Q: What does HSEsol give for monoclinic Zn2Al2Se5 [Cc, monoclinic]?
A: The magnetic moment per atom is 0.00 Bohr magnetons per atom.

Q: What does r2SCAN with HSE06 band edges give for ScRe2 on a GaN(000-1) substrate (remark: this method failed its lab check)?
A: The Schottky barrier to the conduction band is -0.35 eV and the Schottky barrier to the valence band is 3.50 eV.

Q: What does r2SCAN+U give for rhombohedral FrCr(CO3)2 [R-3, rhombohedral]?
A: The electron effective mass is 3.90 m0.

Task: estimate the r2SCAN + spin-orbit coupling result for holes in maleevite (BaSi2B2O8) (remark: The holes are so heavy that they may hop rather than move in bands, which the calculation assumes).
Answer: maximum S²σ/τ at 300 K 6.1 ×10¹⁰ W/(m K² s), maximum S²σ/τ at 600 K 6.0 ×10¹⁰ W/(m K² s) and maximum S²σ/τ at 900 K 5.8 ×10¹⁰ W/(m K² s)

Task: estimate the r2SCAN+U+rVV10 result for orthorhombic K2MoOCl5 [Pnma, orthorhombic].
Answer: convex hull distance ΔE_hull 0.0 meV/atom and ρ 2.79 g/cm^3

Task: estimate the r2SCAN+rVV10 result for triclinic C11H10Cu2I2N2S [P-1, triclinic].
Answer: elastic shear modulus 6.8 GPa, E 18.1 GPa, Poisson's coefficient ν 0.33, ρ 2.76 g/cm^3, bulk modulus of elasticity 15.3 GPa and Ranganathan–Ostoja-Starzewski anisotropy index 4.8

Task: estimate the r2SCAN with HSE06 band edges result for a substitutional C impurity at the N site (C_N) in α-Mg3N2 (Wyck. 8a, frac. coords. 0 0 0).
Answer: unpaired-spin count for q = +2 3, unpaired-spin count for q = +1 2, unpaired-spin count for q = 0 1 and unpaired-spin count for q = -1 0.00

Q: What does r²SCAN give for triclinic La2MgRhO6 [P-1, triclinic]?
A: The ρ is 6.82 g/cm^3.